1. RuIr (Pmmn): r²SCAN electronic density of states N(E<sub>F</sub>) with SO coupling 0.89 per eV per atom, spin-orbit-corrected cohesive energy E<sub>coh</sub> 6.28 eV atom⁻¹
2. Ir<sub>2</sub>RhTa<sub>3</sub> (P4/mmm): r²SCAN electronic density of states N(E<sub>F</sub>) with SO coupling 0.71 per eV per atom, spin-orbit-corrected cohesive energy E<sub>coh</sub> 7.37 eV atom⁻¹